Simulation summary

Compound; Space group; Case; Functional; Remark; Result
Rh2SrSe4; Pmmn, no. 59; -; DFT-r2SCAN; -; formation energy -0.98 eV per atom
ZnRu2Zr; P4/mmm, no. 123; -; DFT-r2SCAN; -; "nearest neighbours (Ru–Zn) 2.71 Å; nearest neighbours (Zr–Ru) 2.71 Å"
MgK2GeSe4; I-42m, no. 121; biaxially strained by +1.2% in the (110) plane; DFT-PBEsol; -; "energy relative to the unstrained cell 1.252 meV/atom; mean in-plane stress, positive in tension 0.627 GPa"
non-crystalline Ga2O3-ZnO-SiO2-SnO2 (molar ratio 28.2:34.6:20.5:16.7); -; -; DFT-r2SCAN; a learned potential made the glass; static dielectric constant 10.362
Co3(C2O4)(SeO3)2; C2/m; -; r2SCAN+U; -; "shear modulus 28.8 GPa; Young's modulus 76.3 GPa; Poisson ratio 0.32; density 4.12 g/cm³; hydrostatic bulk modulus 67.2 GPa; universal anisotropy index 2.8"
AuAg2FrS2; C2/m, no. 12; -; r2SCAN+rVV10; -; "quadrupole coupling size (S) 6.91 MHz; highest NQR line (S) 3.87 MHz"
Pu(PO4)F; Pnma; -; r2SCAN+U; -; "nearest neighbours (P–O) 1.51 Å; nearest neighbours (Pu–O) 2.20 Å; nearest neighbours (Pu–F) 2.27 Å"
CoFe14Mn; Cmmm, no. 65; neutral missing Fe atom (site 2 of 6), supercell size: 32 atoms; DFT-PBEsol; -; "density of states within about 0.4 eV of the Fermi level 1.060 states/eV per atom; spin polarisation near the Fermi level 27.65 %; net spin moment of the cell 64.08 μB; largest spin moment on one atom 2.330 μB"
Al2LiBr8; C2/m, no. 12; -; r2SCAN+rVV10; -; "electrons per atom (filled shells, Al 3p) 1.6; electrons per atom (filled shells, Br 4p) 5.3; band centre from the Fermi level (filled shells, Br 4p) -1.45 eV"
MnHg2RbCl8; P-1, no. 2; -; r2SCAN+U+rVV10; -; formation energy -1.17 eV per atom
Sr4Cu2O7; P21/c; -; AMSET without the carriers' screening of phonons (r2SCAN's bands fitted to HSE06's, with spin-orbit coupling); -; "mobility of electrons at 900 K by AMSET 0.0 cm²/(V s); peak power factor with electrons at 900 K by AMSET 0.6 μW/(cm K²); Seebeck coefficient with 10¹⁹ electrons per cm³ at 900 K by AMSET -552 μV/K; peak figure of merit with electrons at 900 K for an assumed lattice 0.05; mobility of electrons at 900 K by AMSET along the second-best axis 0.0 cm²/(V s); rate at which polar phonons scatter electrons in the pure crystal at 900 K 860.9 per ps"
Pt2CoCs2Se4; Fmmm, no. 69; -; r2SCAN+rVV10; -; "electrons per atom (filled shells, Se 4p) 4.6; band centre from the valence band top (filled shells, Se 4p) -3.62 eV"
B3 AlSb(110)/tetragonal MgF2(110); -; -; r2SCAN+rVV10 with HSE06 band edges; -; "valence offset (film less substrate) 6.85 eV; conduction offset (film less substrate) -1.23 eV"
AgCdInSe3; Cm; electrons; r2SCAN with spin–orbit coupling; The undoped crystal's own electrons and holes change the coefficient by 10 μV/K or more up to 10¹⁸ per cm³ at 600 K and up to 10¹⁹ at 900 K, and the second set's often at heavier doping and lower temperature too. Those values hang on the gap, and on giving electrons and holes the same relaxation time. r2SCAN usually makes a gap too narrow. HSE06 gives these bands a gap of 0.71 eV; "highest power factor over relaxation time (300 K) 0.93 ×10¹⁰ W/(m K² s); highest power factor over relaxation time (600 K) 2.6 ×10¹⁰ W/(m K² s); highest power factor over relaxation time (900 K) 4.9 ×10¹⁰ W/(m K² s)"
NbZnMgO2F3; Pmn21, no. 31; temperature: 300; Boltzmann equation in r2SCAN; -; "mean lattice thermal conductivity at 300 K by the Boltzmann equation in r2SCAN 7.54 W/(m K); lattice thermal conductivity in r2SCAN at 300 K in the worst direction 1.93 W/(m K); ratio of the lattice thermal conductivity in r2SCAN at 300 K in the best direction to that in the worst 6.5; mean width of the phonons, as a share of their frequency, in r2SCAN at 300 K 1.5 %; share of the lattice thermal conductivity that is tunnelling between modes at 300 K by the Boltzmann equation in r2SCAN 5.27 %"
Cs2Cu3PdF12; R-3m; -; r2SCAN+U; -; "energy above hull 0.0 meV/atom; density 4.58 g/cm³"
VTi2C3; P4/mmm, no. 123; -; DFT-r2SCAN; -; volume 9.7 Å³ per atom
ZnYPO; R-3m, no. 166; -; r2SCAN+rVV10; -; formation energy -2.11 eV per atom
C10H9Cl3IO4S4; P-1, no. 2; -; r2SCAN+rVV10; -; "energy above hull 519 meV/atom; cohesive energy 4.12 eV/atom; density 2.20 g/cm³; formation energy with spin-orbit coupling -0.016 eV/atom"
Sr2PdP2; C2/m; -; DFT-r2SCAN; -; "states at the Fermi level per eV per atom of its element (Sr 4d) 0.20; states at the Fermi level per eV per atom of its element (Pd 4d) 0.41; states at the Fermi level per eV per atom of its element (P 3p) 0.44"
ScLaTeO6; P-31c, no. 163; -; DFT-r2SCAN; -; isochoric specific heat at 298 K 0.416 J/(g K)
ZrPt9Sb2; P4/mmm; -; DFT-r2SCAN; -; "wavelength (dip in reflectance) 660 nm; reflectance (dip in reflectance) 55 %"
MnP-type VS; -; (010) slab, slab thickness = 9.5 Å; DFT-PBEsol; -; work function 4.32 eV
CuMnNi2; C2/c, no. 15; -; DFT-r2SCAN; not the ground state; formation energy -0.05 eV per atom
Mg14SiSb; P-6m2, no. 187; -; DFT-r2SCAN; -; states at Fermi level with spin-orbit coupling 0.37 per eV per atom
CdV2O6; Pbcn; -; r2SCAN shifted to the HSE06 gap; -; "refractive index at long wavelengths 2.44; electronic permittivity 5.96; refractive index at 589 nm 2.58; birefringence at long wavelengths 0.192; birefringence at 589 nm 0.232; Abbe number 14"
RbSrNbSe4; P21/m; -; r2SCAN+rVV10; -; volume 32.3 Å³ per atom
MoVSi4C6; P3m1, no. 156; -; PET-OMat-S (machine-learned potential); -; "elastic constant C44 72.52 GPa; Poisson's ratio (Hill average) 0.280; longitudinal speed of sound in a polycrystal 9.059 km/s; transverse speed of sound in a polycrystal 5.008 km/s; elastic Debye temperature 745.3 K"
AuAgHf2; P4mm, no. 99; -; DFT-r2SCAN; -; "electrons per atom (filled shells, Hf 5d) 3.1; band centre from the Fermi level (filled shells, Hf 5d) -1.94 eV; electrons per atom (filled shells, Ag 4d) 9.7; band centre from the Fermi level (filled shells, Ag 4d) -5.48 eV; electrons per atom (filled shells, Au 5d) 9.5; band centre from the Fermi level (filled shells, Au 5d) -5.29 eV"
InPd5Mg6; Immm, no. 71; -; DFT-r2SCAN; -; "interband ε2 (0.5 eV) 85; interband ε2 (0.75 eV) 39; interband ε2 (1 eV) 16; interband ε2 (1.25 eV) 8.3; interband ε2 (1.5 eV) 5.6; interband ε2 (2 eV) 6.2"
MgHfIr4Zn2; P4/mmm; -; DFT-r2SCAN; -; "mean Bader charge (Mg) 1.62 e; mean Bader charge (Hf) 1.84 e; mean Bader charge (Ir) -1.13 e; mean Bader charge (Zn) 0.54 e"
Dy2HfS5; Pnma; at 600 K; DFT-r2SCAN; -; "frequency below which heat is carried (50%) 41 cm-1; frequency below which heat is carried (90%) 109 cm-1"